Ba4CuAu3 in Pmm2 by r2SCAN meta-GGA -> bandwidth of hyperbolic dispersion 0.00 eV, interband ε_2 averaged over 800–2500 nm 20
orthorhombic GaNi3Y3 in Cmcm by r2SCAN meta-GGA -> bandwidth of hyperbolic dispersion 0.00 eV, interband ε_2 averaged over 800–2500 nm 42
orthorhombic Ga5Cu6Ca3 in Immm by r2SCAN meta-GGA -> bandwidth of hyperbolic dispersion 0.00 eV, interband ε_2 averaged over 800–2500 nm 49
tetragonal CuIr2Rh9 in P4/mmm by r2SCAN meta-GGA -> bandwidth of hyperbolic dispersion 0.00 eV, interband ε_2 averaged over 800–2500 nm 112
rhombohedral Mo2Nb2Ta3 in R-3m by r2SCAN meta-GGA -> bandwidth of hyperbolic dispersion 0.00 eV, interband ε_2 averaged over 800–2500 nm 39
tetragonal AgRh2Ca4 in I4/mmm by r2SCAN meta-GGA -> bandwidth of hyperbolic dispersion 0.00 eV, interband ε_2 averaged over 800–2500 nm 29
Ba3Zn9Ga2 in Immm by r2SCAN meta-GGA -> bandwidth of hyperbolic dispersion 0.00 eV, interband ε_2 averaged over 800–2500 nm 42
tetragonal SnRh4Sc5 in P4/mmm by r2SCAN meta-GGA -> bandwidth of hyperbolic dispersion 0.00 eV, interband ε_2 averaged over 800–2500 nm 46